First-principles data

DFT (r2SCAN) gives PuTc2Ge2C (space group P4/mmm) a ρλ figure of merit along the worst transport axis of 25.3 ×10⁻¹⁶ Ω m² and a current spin polarisation P of -34 %.
r2SCAN+rVV10 predicts that La₂ZnSe (space group Cmcm, no. 63) has a ρλ figure of merit along the worst transport axis of 355 ×10⁻¹⁶ Ω m².